Computed values

Calculations on Cr₃NiPb₄ (P3̄m1, #164) with GGA-PBEsol (remark: another spin order may be lower) yield a magnetic moment of 9.29 μB/formula unit.